Simulation summary

Zn₄SSeTe₂ (Amm2)
functional: hybrid DFT (HSE06)
volume of the conventional unit cell: 402.1 Å³
number of formula units Z: 2
volume per atom: 25.13 Å³

Cd₂HgZn₂Te₅ (R3m)
functional: GAM
volume of the conventional unit cell (hexagonal axes): 1077 Å³
number of formula units Z: 3
volume per atom: 35.91 Å³

B1 ZrC
functional: DFT (LDA)
volume of the conventional unit cell: 99.94 Å³
number of atoms in the cell: 8

PmO(OH) (P2₁/m)
functional: DFT (r2SCAN)
volume of the conventional unit cell (Z = 2): 98.24 Å³

RbTi₃NbO₉ (Pmn2₁)
functional: DFT (r2SCAN)
volume of the conventional unit cell (Z = 2): 364.6 Å³

InGa₃P₃As (P3m1)
functional: hybrid DFT (HSE06)
volume of the conventional unit cell: 178.6 Å³
number of formula units Z: 1
volume per atom: 22.32 Å³

Y₅Au₂ (C2/c)
functional: DFT (r2SCAN)
volume of the conventional unit cell: 793.2 Å³
number of formula units Z: 4

YZn₃P₃ (P6₃/mmc)
functional: DFT (r2SCAN)
volume of the conventional unit cell (14 atoms): 270.8 Å³

GeS (R3m)
functional: DFT-PBEsol
volume of the conventional unit cell (hexagonal axes, 6 atoms): 116.0 Å³

Fe₃Pt₂Ni₃ (Pmmm)
functional: EAM (force field)
volume of the conventional unit cell: 93.28 Å³
number of atoms in the cell: 8

Bi4AsTe2Se2Br (Cm)
functional: PET-OMat-S+D3(BJ) (machine-learned potential)
volume of the conventional unit cell (20 atoms): 611.9 Å³
volume per atom: 30.60 Å³

TlBiCo₂Cl₈ (R3̄)
functional: r2SCAN+U+rVV10
volume of the conventional unit cell (hexagonal axes, 36 atoms): 946.1 Å³

KPb₂Cl₅ (P2₁/c)
functional: DFT-PBEsol
remark: it relaxed far from the starting structure
volume of the conventional unit cell: 858.2 Å³
number of formula units Z: 4
volume per atom: 26.82 Å³

NbVN₂ (P6̄m2)
functional: DFT (r2SCAN)
volume of the conventional unit cell: 38.92 Å³
number of atoms in the cell: 4

cubic PbF₂
functional: PET-OMAD-S (machine-learned potential)
volume of the conventional unit cell: 205.3 Å³
number of formula units Z: 4

WTaNb2C4 (P4/mmm)
functional: DFT-PBEsol
volume of the conventional unit cell: 86.25 Å³
number of atoms in the cell: 8

pyrochlore Cd₂Ta₂O₇
functional: DFT-PBE
volume of the conventional unit cell (Z = 8): 1162 Å³
volume per atom: 13.21 Å³

Sc3Sb2Te (P-3m1)
functional: MACE-MPA-0 (machine-learned potential)
volume of the conventional unit cell: 154.1 Å³
number of atoms in the cell: 6
volume per atom: 25.69 Å³

Pb₃Si₁₃ (R3m)
functional: DFT (r2SCAN)
volume of the conventional unit cell (hexagonal axes, Z = 3): 1116 Å³

Ta₃NbC₃ (Cm)
functional: DFT-PBE
volume of the conventional unit cell (Z = 2): 174.5 Å³
volume per atom: 12.46 Å³

HfZrSeO₅ (Pm)
functional: rev-vdW-DF2
volume of the conventional unit cell (Z = 1): 107.4 Å³

Zr₃SnSe₂Te₆ (P2/m)
functional: r2SCAN+rVV10
volume of the conventional unit cell (12 atoms): 367.0 Å³
volume per atom: 30.58 Å³

Sr₂Au₃Ga (Pmm2)
functional: DFT (r2SCAN)
volume of the conventional unit cell (Z = 1): 152.2 Å³
volume per atom: 25.36 Å³

AlBN₂ (Cm)
functional: rev-vdW-DF2
volume of the conventional unit cell: 140.4 Å³
number of atoms in the cell: 16